Simulation summary

BiInO₃ (bismuth indate) (space group Cm, no. 8) / LDA / cell volume: 155.1 Å³ / number of formula units Z: 2 / volume per atom: 15.51 Å³
Hg₂Se₂Br (space group P1̄, no. 2) / r2SCAN+rVV10 / cell volume: 279.2 Å³ / number of formula units Z: 2
Cd2SeTe (space group R3m) / SG4 / cell volume (hexagonal axes): 747.8 Å³ / number of atoms in the cell: 24
CoFeP₅S (space group C2/m, no. 12) / r2SCAN / cell volume: 457.0 Å³ / number of atoms in the cell: 32
Li2MnF5 (space group C2/c) / r2SCAN+U / cell volume: 335.4 Å³ / number of formula units Z: 4
AlAgBaAs₂ (space group Cccm, no. 66) / HSE06 / cell volume (Z = 4): 485.0 Å³
Ta₃SrBa₃NaO₁₂ (space group R3̄m, no. 166) / MACE-MPA-0 (machine-learned potential) / cell volume (hexagonal axes): 870.5 Å³ / number of formula units Z: 3 / volume per atom: 14.51 Å³
rock-salt cadmium oxide / PET-MAD-S 1.6 (machine-learned potential) / cell volume: 104.1 Å³ / number of atoms in the cell: 8
CoLaSb (space group I4₁md, no. 109) / SevenNet-l3i5 (machine-learned potential) (remark: doubtful: it relaxed to a cell whose proportions differ from the given one's by over 8%) / cell volume: 284.5 Å³ / number of formula units Z: 4 / volume per atom: 23.71 Å³
ZnPtVLi (space group F4̄3m, no. 216) / HSE06 / cell volume (Z = 4): 212.4 Å³ / volume per atom: 13.28 Å³
Ir₂Rh₄Sc₂B (space group I4/mmm, no. 139) / r2SCAN / cell volume (Z = 2): 254.2 Å³
Al₆CuRh (space group Fm3̄m, no. 225) / LDA / cell volume: 450.9 Å³ / number of formula units Z: 4 / volume per atom: 14.09 Å³